Computed values

Task: estimate the DFT-HSE06 result for interstitial H in BiGaTe (space group Cm).
Answer: (1+/1−) level relative to the valence band maximum 0.88 eV and (1+/1−) level's depth below the conduction band minimum 0.61 eV